DFT results

[r2SCAN with HSE06 band edges] 2-MnP4 (P-1), Se on P's site, site 2i at 0.3 0.65 0.42 (remark: further charges may be stable): spectral width of the emission at T = 300 K (h⁺ capture, initial q = 0) = 0.32 eV
[r2SCAN with HSE06 band edges] Ca2SrO3 (P-3m1), Li replacing Ca (remark: further charges may be stable): PL band width W(300 K) for electron capture by the 0 state = 0.61 eV
[r2SCAN with HSE06 band edges] Ti4Ag2O9 (C2/m), F replacing O, lattice site 4i, frac. coords [0.48, 0, 0.14] (remark: further charges may be stable): spectral width of the emission at T = 300 K (h⁺ capture, initial q = 0) = 0.59 eV
[r2SCAN with HSE06 band edges] delafossite CuGaO2 (R-3m), C on O's site: PL band width W(300 K) for electron capture by the 0 state = 0.43 eV
[r2SCAN+rVV10 with HSE06 band edges] Sn2CaF6 (P-1), Li replacing Ca: PL band width W(300 K) for electron capture by the 0 state = 0.68 eV
[r2SCAN with HSE06 band edges] YBaKSi2O7 (P2_1/c), Mg replacing Y (remark: further charges may be stable): PL band width W(300 K) for electron capture by the 0 state = 0.83 eV
[r2SCAN with HSE06 band edges] WY2O6 (P2_12_12_1), Y vacancy defect, 4a position with (x, y, z) = (0.02, 0.1, 0.47): PL band width W(300 K) for electron capture by the -2 state = 0.72 eV
[r2SCAN+rVV10 with HSE06 band edges] Al4P6S18 (C2), P vacancy defect, Wyckoff 4c, x = 0.19, y = 0.19, z = 0.17 (remark: further charges may be stable): spectral width of the emission at T = 300 K (h⁺ capture, initial q = 0) = 0.52 eV
[r2SCAN+rVV10 with HSE06 band edges] ErNaCs2Cl6 (Fm-3m), H interstitial: spectral width of the emission at T = 300 K (h⁺ capture, initial q = -1) = 0.72 eV
[r2SCAN with HSE06 band edges] ordered ZnSe0.25S0.75 (P-43m), Se vacancy defect: spectral width of the emission at T = 300 K (h⁺ capture, initial q = +1) = 0.56 eV
[r2SCAN with HSE06 band edges] rutile TiO2 (P42/mnm), Cu on Ti's site (remark: further charges may be stable): PL band width W(300 K) for electron capture by the -1 state = 0.56 eV
[r2SCAN with HSE06 band edges] Al2BeSiN4 (I-42m), B replacing Si (remark: further charges may be stable): PL band width W(300 K) for electron capture by the 0 state = 0.78 eV